{"compound": "Ca3S2Te", "space_group": "P-3m1", "system": "-2.25% biaxial strain parallel to (0001)", "method": "GGA-PBEsol", "minimum optical phonon frequency ω_min at the Γ point (imaginary modes negative) [cm^-1]": 97.96, "isotropic average of the lattice thermal conductivity tensor at 300 K [W/(m K)]": 7.066, "lattice thermal conductivity perpendicular to the c axis at 300 K [W/(m K)]": 7.488, "κL along the c axis at 300 K [W/(m K)]": 6.223, "κl,avg (300 K, no isotope scattering) [W/(m K)]": 7.295}
{"compound": "ZnN4H8Cl2", "space_group": "C2/m", "method": "r2SCAN+rVV10", "slope of Eg versus pressure [meV/GPa]": 37.4, "computed slope of Eg versus the natural logarithm of volume [eV]": -1.19, "computed volume deformation potential of the minimum direct band gap [eV]": -1.54, "bulk modulus [GPa]": 31.8}
{"compound": "MoGa2MnO6", "space_group": "C2/c", "system": "calculated at 300 K", "method": "r2SCAN+U", "cubic-to-harmonic force ratio in percent at classical thermal displacements": 16, "four-phonon scattering as a percentage of all scattering of heat-carrying phonons": 4, "wave-like tunneling share of κL in percent": 4}
{"compound": "C8H6AgNO2", "space_group": "P2_1/c", "method": "HSE06", "computed bandgap energy [eV]": 3.4}